DFT results

RbAgHfTe3 (P21/m, #11)
functional: r²SCAN+rVV10 and r²SCAN
Fröhlich coupling constant α for electrons: 1.33
electron-polaron binding energy Eb: 23 meV
electron polaron effective mass: 0.78 m_e
hole Fröhlich parameter αh: 1.14
polaron binding energy for holes: 19 meV
effective mass of the hole polaron: 0.51 m_e

AlPSe3S (P1, #1), (1-11) facet, top layer a half-occupied layer of Se, then AlP, from the bulk band edges
functional: r²SCAN+rVV10
surface ionization potential: 7.13 eV

MnPd5Sb (P4/mmm, #123)
functional: r²SCAN
ε2^inter(0.5 eV): 30
ε2^inter(0.75 eV): 27
ε2^inter(1 eV): 24
ε2^inter(1.25 eV): 27
ε2^inter(1.5 eV): 34
ε2^inter(2 eV): 25

CoTe6O13 (P-1, #2)
functional: r²SCAN+U
elastic constant C44: 33.8 GPa
elastic constant C55: 37.5 GPa
elastic constant C66: 38.0 GPa
elastic constant C14: 10.5 GPa
elastic constant C15: -4.3 GPa
elastic constant C16: 6.0 GPa